Calculated properties

AgF7V (space group Imma) by DFT (r2SCAN) → conventional cell volume (36 atoms) 562.0 Å³
rutile O2W by DFT (PBEsol) → volume of the unit cell (6 atoms) 65.76 Å³
H7K3Si (space group P4/mbm) by DFT (PBEsol) → volume of the unit cell 296.2 Å³, number of atoms in the cell 22, volume per atom 13.46 Å³
LiO12Rb3Sb4 (space group P3) by DFT (r2SCAN) → unit cell volume (20 atoms) 331.0 Å³
Ga2N2Nb5Ta (space group Amm2) by DFT (r2SCAN) → unit-cell volume 289.5 Å³, number of formula units Z 2
Pt5SbSi (space group P4/mmm) by DFT (r2SCAN) → cell volume V 112.9 Å³, number of formula units Z 1
Bi2HgSn (space group Pm-3m) by DFT (PBEsol) → volume of the conventional unit cell (16 atoms) 441.6 Å³, volume per atom 27.60 Å³
Hg2Pb3Se5 (space group R3m) by DFT (r2SCAN) → volume of the unit cell (hexagonal axes, Z = 3) 1055 Å³
BiIMnTe2 (space group C2/m) by r²SCAN+rVV10 → conventional cell volume (Z = 4) 638.4 Å³
Ge by DFT (r2SCAN) → cell volume V 182.8 Å³, number of atoms in the cell 8
OSrY (space group C2/m) by MACE-MPA-0 (machine-learned potential) → cell volume 783.8 Å³, number of formula units Z 8
CoMg2 (space group P6_222) by SevenNet-l3i5 (machine-learned potential) → unit-cell volume (18 atoms) 307.0 Å³